Computed values

compound	symmetry	case	theory	remark	result	observed
AlY electrode on a-Al₂O₃	-	-	DFT-r2SCAN	a learned potential made the glass	separated-electrode WF 2.98 eV; unrelaxed work of separation 2.56 J/m^2	-
BaH2	P63/mmc	-	DFT-r2SCAN	-	distance to the convex hull 20 meV per atom; cohesion energy 2.85 eV/atom; crystal density 4.52 g/cc	BaH2 (Pnma): density = 4.21 g/cm³ (298 K)
ThP2S6	P42/m	-	r²SCAN+rVV10	-	distance to the convex hull 0.0 meV per atom; cohesion energy 4.53 eV/atom; crystal density 3.43 g/cc; formation energy per atom including spin-orbit coupling -0.988 eV/atom	-
Ge₃PO₄F₃	P1	positive charge carriers (holes)	HSE06 + spin-orbit coupling	-	maximum PF/τ at 300 K with a Seebeck coefficient of at least 100 μV/K in magnitude 9.9 ×10¹⁰ W/(m K² s)	-
InAlB2P4	Pmm2	-	r²SCAN+SOC	-	volume per atom 16.8 Å³/atom	-
Zn₂RuSc₂(001) surface	I4/mmm	top layer Sc, then Ru and, on the other side, top layer Zn, then Zn	DFT-r2SCAN	-	surface energy averaged over both terminations 1.21 J/m^2; mean tensile surface stress averaged over in-plane directions 1.4 N/m	-
Rb2LiSbF6	Fm-3m	-	DFT-PBEsol	-	volume per atom 15.8 Å³/atom	-
Bi₂CaO₄	R3m	-	DFT-r2SCAN	-	band gap pressure coefficient -5.0 meV/GPa; theoretical dE_g/d ln V 0.51 eV; theoretical V(∂Eg^dir/∂V) -0.53 eV; bulk modulus 102 GPa	-
ordered ZnTe₀.₂Se₀.₈	I4̄m2	-	r²SCAN + spin-orbit coupling	-	SOC-induced split-off energy of the valence band 0.53 eV; spin splitting of the valence band 0.00 meV; conduction-electron spin splitting 0.00 meV	-
Co₃YB₂	P6/mmm	-	DFT-r2SCAN	metallic, and in good metals electrons carry most of the heat	Wiedemann–Franz estimate of κe at T = 300 K 43 W/mK; bulk-to-shear modulus ratio 1.49; longitudinal speed of sound 7.28 km s⁻¹; speed of sound (transverse waves) 4.33 km s⁻¹; average acoustic velocity 4.80 km s⁻¹; T_Debye 647 K; minimum lattice thermal conductivity 1.8 W/mK	Debye temperature = 573 K (calorimetric, specific heat)
Y₄La(0001) surface	R3̄m	14.4 Å slab	DFT-HSE06	-	electronic density of states near the Fermi level (within about 0.2 eV) 1.368 states/eV per atom	-
AuRh₄Mg₅(101) surface	P4/mmm	top layer MgRh, then MgRh and MgAu	DFT-r2SCAN	-	average surface stress (fxx + fyy)/2 (positive in tension) 1.2 N/m	-
Zr₃Hf₂P₂Te₄(0001) surface	R3̄m	top layer Te, then Hf	r²SCAN+rVV10	-	workfunction 5.19 eV	-
K3Ag2Cl7	I4/mmm	-	r²SCAN+rVV10	-	average Bader charge of K 0.89 e; average Bader charge of Ag 0.83 e; average Bader charge of Cl -0.62 e	-
MgBeSn2As4	I-4	Mg vacancy, in the growth that favours it most	r²SCAN+rVV10 with HSE06 band edges	-	E_f(q = +4, EF = E_VBM) 2.34 eV; E_f(q = +3, EF = E_VBM) 1.83 eV; E_f(q = +2, EF = E_VBM) 1.44 eV; E_f(q = +1, EF = E_VBM) 1.50 eV; E_f(q = 0, EF = E_VBM) 1.76 eV; E_f(q = -1, EF = E_VBM) 2.60 eV	-
AuAcSbH	P3m1	-	DFT-r2SCAN	-	distance to the convex hull 0.0 meV per atom; cohesion energy 3.82 eV/atom; crystal density 10.08 g/cc; formation energy per atom including spin-orbit coupling -0.869 eV/atom	-